Simulation summary

According to r2SCAN meta-GGA, monoclinic cesium neptunium fluoride (Cs2Np2F11) (Cm) has a ρ_calc of 5.50 g cm⁻³, a signed distance to the hull of all other phases (positive above) of 81 meV/atom and an E_coh per atom of 4.89 eV per atom. At the r2SCAN+rVV10 level, orthorhombic cesium palladium bromide (CsPdBr3) (Ibam) shows a ρ_calc of 4.68 g cm⁻³, a signed distance to the hull of all other phases (positive above) of 48 meV/atom and an E_coh per atom of 3.00 eV per atom. At the r2SCAN meta-GGA level, NaLa3Se5 (P63/mcm) shows a ρ_calc of 5.86 g cm⁻³, a signed distance to the hull of all other phases (positive above) of 71 meV/atom and an E_coh per atom of 4.97 eV per atom. At the r2SCAN+rVV10 level, trigonal lithium silver bismuth selenide (LiAgBi2Se4) (P-3m1) shows a ρ_calc of 7.20 g cm⁻³, a signed distance to the hull of all other phases (positive above) of 28 meV/atom and an E_coh per atom of 3.14 eV per atom. According to r2SCAN meta-GGA, K3AuO (Cmcm) has a ρ_calc of 3.89 g cm⁻³ and an E_coh per atom of 2.56 eV per atom. At the r2SCAN+rVV10 level, Sc3RhO6 (R-3) shows a ρ_calc of 4.79 g cm⁻³ and an E_coh per atom of 6.61 eV per atom. At the r2SCAN+U level, triclinic lithium nickel titanium oxide (Li2Ni2TiO5) (P-1) shows a ρ_calc of 4.78 g cm⁻³ and a signed distance to the hull of all other phases (positive above) of 19 meV/atom. According to r2SCAN meta-GGA, orthorhombic sodium scandium fluoride (Na2ScF5) (Cmcm) has a ρ_calc of 2.48 g cm⁻³, a signed distance to the hull of all other phases (positive above) of 29 meV/atom and an E_coh per atom of 4.94 eV per atom.